First-principles data

## CaLa2Rh9 (space group R-3m)
r2SCAN results
reflectivity for light of wavelength 450 nm: 58 %
reflectivity for light of wavelength 550 nm: 63 %
reflectivity for light of wavelength 633 nm: 64 %
reflectivity for light of wavelength 650 nm: 64 %